| formula | symmetry | theory | result |
|---|---|---|---|
| orthorhombic TiCaO3 | Pnma | r²SCAN | unit-cell volume (Z = 4) 222.8 Å³ |
| 4H-Ge | - | MACE-MPA-0 (machine-learned potential) | cell volume (8 atoms) 188.0 Å³ |
| Hf6N5 | C2/m | GGA-PBEsol | volume of the unit cell 273.0 Å³; number of atoms in the cell 22 |
| RhCuSe2S2 | P2_1/c | r²SCAN | cell volume V (12 atoms) 210.7 Å³; volume per atom 17.56 Å³ |
| PdK2O2 | Cmc2_1 | GGA-PBEsol | conventional cell volume 325.6 Å³; number of atoms in the cell 20 |
| AlInPAs | P3m1 | GGA-PBEsol | volume of the conventional unit cell 96.44 Å³; number of atoms in the cell 4 |
| AgRbSi2 | P4/mmm | r²SCAN+D3(BJ) | volume of the unit cell (4 atoms) 180.0 Å³ |
| ordered K0.25Rb0.75F2 | Immm | PET-MAD-S 1.6 (machine-learned potential) | unit cell volume 442.7 Å³; number of atoms in the cell 24 |
| Tm6Ni2Ga | Immm | r²SCAN | unit-cell volume 827.3 Å³; number of formula units Z 4 |
| PtNa2S2 | Cmc2_1 | GGA-PBEsol | unit cell volume (Z = 4) 397.3 Å³ |
| GaB4N3P2 | Imm2 | GFN1-xTB (tight binding) | unit cell volume (20 atoms) 194.3 Å³ |
| Ti2MoRu3Si3 | Amm2 | GGA-PBEsol | cell volume (18 atoms) 250.8 Å³ |
| GeTiO3 | P4mm | HSE | cell volume V 64.02 Å³; number of formula units Z 1 |
| TiZrAs2Se2 | Imm2 | GGA-PBEsol | volume of the unit cell 224.4 Å³; number of atoms in the cell 12 |
| Al4Nb | Cm | r²SCAN | conventional cell volume 502.6 Å³; number of formula units Z 6 |
| BiTmBa2O6 | C2/m | GGA-PBE | unit cell volume 319.2 Å³; number of formula units Z 2 |